We ran PBEsol on orthorhombic CCoMnS in Pmn21 and found that its conventional cell volume (Z = 2) is 84.62 Å³.

We ran r2SCAN on orthorhombic As2CoFeTi2 in Immm and found that its conventional cell volume (12 atoms) is 170.9 Å³.

When rhombohedral Ga2GeMgO6 in R3 is calculated with r2SCAN, the conventional cell volume (hexagonal axes, Z = 3) is 288.3 Å³.

We ran PBEsol on hexagonal Ni3V4 in P6/mmm and found that its conventional cell volume is 82.27 Å³ and its number of atoms in the cell is 7.

When tetragonal As2Ge2NbTi in P4mm is calculated with TM, the conventional cell volume (6 atoms) is 98.60 Å³.

We ran PBEsol on monoclinic LuS2 in C2/m and found that its conventional cell volume is 250.6 Å³ and its number of atoms in the cell is 12.

We ran PET-MAD-S 1.6 (machine-learned potential) on trigonal InLiS2 in P3m1 and found that its conventional cell volume (Z = 1) is 81.98 Å³ and its volume per atom is 20.50 Å³.

When SiGe5C2 in P3m1 is calculated with GFN1-xTB (tight binding), the conventional cell volume (8 atoms) is 141.5 Å³ and the volume per atom is 17.69 Å³.

We ran r2SCAN on orthorhombic F4Lu2O in Pmc21 and found that its conventional cell volume (28 atoms) is 345.0 Å³.

We ran PET-OMAD-S+D3(BJ) (machine-learned potential) on CsCl-type ClLi and found that its conventional cell volume is 32.04 Å³, its number of atoms in the cell is 2 and its volume per atom is 16.02 Å³.

We ran r2SCAN on monoclinic Hf2N2O in P21/c and found that its conventional cell volume (Z = 4) is 233.0 Å³.

When monoclinic AlAs2Ga3NP in Cm is calculated with HSE06, the conventional cell volume (16 atoms) is 298.8 Å³.